Simulation summary

RhPt6Au (P4/mmm) by DFT-r2SCAN => energy above the convex hull 25 meV atom⁻¹, cohesive energy Ec 5.36 eV atom⁻¹, electronic density of states at the Fermi level N(EF) 1.02 per eV per atom, bare electronic specific heat coefficient γ 19.20 mJ/(mol K²), ρ 19.78 g/cm3, E_form (SOC) 0.012 eV atom⁻¹
CoLa2 (R-3m), on the lattice of La2Rh by PBEsol+DMFT => γel 8.286 mJ/(mol K²)
manganese (Mn) (Pm-3n) by PBEsol+DMFT => γel 7.942 mJ/(mol K²) [expt.: Mn (cubic): Sommerfeld coefficient 14 mJ/(mol K²)]
Hf4NSe5 (C2/m) by DFT-r2SCAN => energy above the convex hull 106 meV atom⁻¹, cohesive energy Ec 5.76 eV atom⁻¹, electronic density of states at the Fermi level N(EF) 0.27 per eV per atom, bare electronic specific heat coefficient γ 6.3 mJ/(mol K²), ρ 9.06 g/cm3, E_form (SOC) -1.473 eV atom⁻¹